Simulation summary

CaMgPd (Pnma, orthorhombic)
functional: r2SCAN
remark: metallic, and in good metals electrons carry most of the heat
electronic thermal conductivity by Wiedemann Franz at 300 K: 75 W/(m K)
bulk over shear modulus: 2.37
longitudinal sound speed: 4.50 km/s
transverse sound speed: 2.34 km/s
mean sound speed: 2.61 km/s
Debye temperature: 276 K
minimum lattice thermal conductivity: 0.64 W/(m K)

Tm6UO12 (R-3), Zr on Tm's site
functional: r2SCAN with HSE06 band edges
remark: further charges may be stable; Its formation energy is below zero at every Fermi level, so either the crystal takes up this defect in bulk, or a competing phase that would limit it isn't listed
unpaired electrons outside 4f shells (charge +1): 0.00
unpaired electrons outside 4f shells (charge 0): 1

Sn$_{3}$GeTe$_{4}$ (P2/c, monoclinic)
functional: PET-OMat-S (machine-learned potential)
volume: 32 Å³/atom

CaFeNiSi2 (I-4m2)
functional: rSCAN
remark: doubtful: it includes the strain energy of another functional's geometry
formation energy: -0.5 eV/atom

TaNbMo$_{2}$ (P4/mmm, tetragonal)
functional: r2SCAN
elastic constant (C11): 400 GPa
elastic constant (C12): 152 GPa
elastic constant (C13): 152 GPa
elastic constant (C33): 398 GPa
elastic constant (C44): 58.2 GPa
elastic constant (C66): 60.8 GPa

Cr$_{2}$Te$_{2}$BrI (Pmm2, orthorhombic), non-spin-polarized
functional: rev-vdW-DF2
lattice constant a: 3.480 Å
lattice constant b: 5.137 Å
lattice constant c: 8.611 Å
density: 6.104 g/cm³
mean distance to the nearest neighbour: 2.557 Å

Cs$_{2}$RhAgH$_{6}$ (P$\bar{3}$m1, trigonal)
functional: r2SCAN shifted to the HSE06 gap
refractive index at long wavelengths: 1.93
electronic permittivity: 3.73
refractive index at 589 nm: 2.01
birefringence at long wavelengths: 0.204
birefringence at 589 nm: 0.273
Abbe number: 15

Na$_{3}$Dy$_{3}$HfS$_{8}$ (R$\bar{3}$m, rhombohedral)
functional: r2SCAN shifted to the HSE06 gap
refractive index at long wavelengths: 2.27
electronic permittivity: 5.15
refractive index at 589 nm: 2.40
birefringence at long wavelengths: 0.167
birefringence at 589 nm: 0.214
Abbe number: 13

non-crystalline Sn$_{10}$As$_{50}$Sb$_{10}$Te$_{30}$
functional: r2SCAN+rVV10
remark: a learned potential made the glass
density: 5.53 g/cm³

21R-Ba$_{7}$Ca$_{2}$Mn$_{5}$O$_{20}$
functional: r2SCAN+U
remark: has imaginary modes
most imaginary phonon frequency: -29 cm-1
highest phonon frequency: 901 cm-1
highest longitudinal phonon frequency at gamma: 897 cm-1

CaPb (P4/mmm)
functional: r2SCAN
mean Bader charge (Ca): 1.32 e
mean Bader charge (Pb): -1.32 e

Sc$_{2}$PtGa (P4/mmm, tetragonal), in the Sc$_{2}$CoGa lattice
functional: r2SCAN
remark: doubtful: differences from other cells or methods may come from unequal k-meshes, smearings or other settings
bulk modulus: 135 GPa